First-principles data

We ran r2SCAN on SnTi2Zn2O7 in Cmc2_1, orthorhombic and found that its EFG Vzz (Zn) is -1.22 ×10²¹ V/m², its Zn-site field-gradient asymmetry parameter is 0.81, its Zn quadrupolar coupling magnitude is 3.61 MHz, its highest pure quadrupole resonance frequency of zinc is 0.984 MHz, its EFG Vzz (Ti) is 3.11 ×10²¹ V/m² and its Ti-site field-gradient asymmetry parameter is 0.19.

When Na2NpBr6 in P42/mnm is calculated with r2SCAN+U, the EFG Vzz (Na) is 0.053 ×10²¹ V/m², the Na-site field-gradient asymmetry parameter is 0.36, the Na quadrupolar coupling magnitude is 0.134 MHz and the highest pure quadrupole resonance frequency of sodium is 0.068 MHz.